DFT results

Compound & Space group & Functional & Unit cell volume [Å³] & Number of formula units Z \\
\hline
VRe2Mn & Fm-3m & DFT-r2SCAN & 219.4 & 4 \\
SrNiGa6 & P4/mmm & DFT-PBEsol & 143.8 & 1 \\